DFT results

Task: estimate the r2SCAN+rVV10 result for AgSb2Se3Br in #12.
Answer: density 5.64 g/cc, energy above the convex hull of competing phases 57 meV atom⁻¹ and energy of cohesion 2.91 eV/atom

Q: What does r2SCAN+U+rVV10 give for Rb2NaCrCl6 (rubidium sodium chromium chloride) in #225?
A: The density is 3.00 g/cc and the energy above the convex hull of competing phases is -9 meV atom⁻¹.

Task: estimate the r²SCAN result for LiCuFe4O8 (lithium copper iron oxide) in #160.
Answer: density 4.85 g/cc, energy above the convex hull of competing phases 55 meV atom⁻¹, energy of cohesion 4.87 eV/atom and N(EF) 0.06 per eV per atom

Task: estimate the r²SCAN result for ordered Ba0.5Ca0.5Cu4 in #191.
Answer: density 6.08 g/cc, energy of cohesion 3.53 eV/atom and N(EF) 0.376 per eV per atom

In experiments on SnO2 (cassiterite, P42/mnm), the density is 6.95 g/cm³ (single crystal).
Q: What does PBEsol give for fluorite-type SnO2?
A: The density is 7.613 g/cc, the average nearest-neighbor distance is 2.202 Å, the lattice parameter a is 5.085 Å and the minimum Sn–neighbor distance d_min is 2.202 Å.

Task: estimate the r²SCAN result for LaAsS in Pnma.
Answer: density 5.67 g/cc, energy of cohesion 5.15 eV/atom and N(EF) 0.002 per eV per atom

Task: estimate the r²SCAN result for Ca(BF4)Br in R3m.
Answer: density 2.65 g/cc

Q: What does PBE give for PrRh2Ge2 (praseodymium rhodium germanide) in #139?
A: The density is 8.78 g/cc, the energy above the convex hull of competing phases is -65 meV atom⁻¹ and the N(EF) is 0.60 per eV per atom.

Task: estimate the r2SCAN+rVV10 result for Cs2SbBr2Cl4 in #123.
Answer: density 3.97 g/cc, energy above the convex hull of competing phases 2 meV atom⁻¹, energy of cohesion 2.97 eV/atom and N(EF) 0.29 per eV per atom

Task: estimate the r²SCAN result for intermetallic PdPbSn in #216.
Answer: density 9.90 g/cc, energy above the convex hull of competing phases 90 meV atom⁻¹, energy of cohesion 3.64 eV/atom and N(EF) 0.42 per eV per atom

Task: estimate the r2SCAN+rVV10 result for Hf2Br3Cl3 in Cm.
Answer: density 5.35 g/cc, energy above the convex hull of competing phases 43 meV atom⁻¹ and energy of cohesion 4.46 eV/atom

Q: What does r²SCAN give for La3Sc2Ge3 (lanthanum scandium germanide) in #123?
A: The density is 5.37 g/cc, the energy above the convex hull of competing phases is 51 meV atom⁻¹, the energy of cohesion is 4.78 eV/atom and the N(EF) is 0.78 per eV per atom.

Task: estimate the r²SCAN result for KBeScTe3 (potassium beryllium scandium telluride) in #63.
Answer: density 4.36 g/cc, energy above the convex hull of competing phases 19 meV atom⁻¹ and energy of cohesion 3.71 eV/atom

Task: estimate the r²SCAN result for intermetallic LuScPtZn in #129.
Answer: density 10.48 g/cc, energy above the convex hull of competing phases 14 meV atom⁻¹, energy of cohesion 4.76 eV/atom and N(EF) 0.47 per eV per atom

Task: estimate the r²SCAN result for intermetallic LuThRh in #62.
Answer: density 11.41 g/cc, energy of cohesion 5.90 eV/atom and N(EF) 0.527 per eV per atom

Q: What does r2SCAN+rVV10 give for LiRuIF5 in #2?
A: The density is 4.34 g/cc, the energy above the convex hull of competing phases is 50 meV atom⁻¹ and the energy of cohesion is 3.80 eV/atom.

Task: estimate the r2SCAN+D4 result for Si2H4Cl3 in #1.
Answer: density 1.49 g/cc and energy above the convex hull of competing phases 96 meV atom⁻¹

Q: What does PBE give for NiZrO3 (nickel zirconium oxide) in #14 (NM calculation)?
A: The density is 5.83 g/cc and the energy of cohesion is 6.29 eV/atom.

Task: estimate the r²SCAN result for Mg5Ni2Mn5O7 in P4/mmm.
Answer: density 5.15 g/cc, energy above the convex hull of competing phases 44 meV atom⁻¹, energy of cohesion 4.82 eV/atom and N(EF) 0.15 per eV per atom

Task: estimate the r²SCAN result for ZnTlP in P213.
Answer: density 7.18 g/cc, energy above the convex hull of competing phases 66 meV atom⁻¹ and energy of cohesion 2.45 eV/atom

Task: estimate the r²SCAN result for Sr3SnTe4 (strontium tin telluride) in #139.
Answer: density 5.07 g/cc, energy above the convex hull of competing phases 24 meV atom⁻¹ and energy of cohesion 3.79 eV/atom

Q: What does r²SCAN give for KBaHg2Sn2 in P-6m2?
A: The density is 7.37 g/cc, the energy above the convex hull of competing phases is 65 meV atom⁻¹, the energy of cohesion is 2.16 eV/atom and the N(EF) is 0.39 per eV per atom.

Task: estimate the r2SCAN+U+rVV10 result for Ba4FeO5 (barium iron oxide) in #47.
Answer: density 6.04 g/cc and energy above the convex hull of competing phases 31 meV atom⁻¹

Q: What does PBE give for Lu2TeO6 in #18?
A: The density is 7.79 g/cc, the energy above the convex hull of competing phases is 17 meV atom⁻¹ and the energy of cohesion is 5.74 eV/atom.